Simulation summary

Calculations on BeCd2HgS4 (Pmm2, orthorhombic) with GGA-PBEsol yield a volume of the conventional unit cell (Z = 1) of 174.2 Å³ and a volume per atom of 21.77 Å³.